First-principles data

tetragonal BaMgIn6 (P4/mmm)
functional: r2SCAN meta-GGA
absorption cross section per unit volume of a small sphere in water from 400 to 700 nm: 13 μm²/μm³
absorption cross section per unit volume of a small sphere in water from 700 to 1350 nm: 4.0 μm²/μm³

Sr2Pt2Zn3 (C2/m)
functional: r2SCAN meta-GGA
absorption cross section per unit volume of a small sphere in water from 400 to 700 nm: 27 μm²/μm³
absorption cross section per unit volume of a small sphere in water from 700 to 1350 nm: 6.2 μm²/μm³

LaPt4Ge12 (Im-3)
functional: r2SCAN meta-GGA
absorption cross section per unit volume of a small sphere in water from 400 to 700 nm: 11 μm²/μm³
absorption cross section per unit volume of a small sphere in water from 700 to 1350 nm: 6.9 μm²/μm³

orthorhombic Y2In3Sn3 (Pmmm)
functional: r2SCAN meta-GGA
absorption cross section per unit volume of a small sphere in water from 400 to 700 nm: 12 μm²/μm³
absorption cross section per unit volume of a small sphere in water from 700 to 1350 nm: 3.1 μm²/μm³